Computed values

Q: What does PBEsol give for Ga12Te5SeS4 in P2/m, #10?
A: The mean separation ⟨d⟩ between selenium and its 6 closest neighbors is 2.763 angstrom and the mean separation ⟨d⟩ between tellurium and its 6 closest neighbors is 2.860 angstrom.